hybrid DFT (HSE06) predicts that amorphous Mg49Si43La8 oxynitride with 8% N (remark: a learned potential made the glass) has a calculated band gap Eg including band-tail states of 4.578 eV.